Simulation summary

| compound | space group | theory | result |
|---|---|---|---|
| aluminum monoselenide | P63/mmc, hexagonal | r2SCAN+SOC | undoped Seebeck coefficient (a, 900 K) -664 μV/K |
| bismuth scandate(0001) surface | R-3, rhombohedral | DFT-r2SCAN | surface energy 0.10 J/m2 |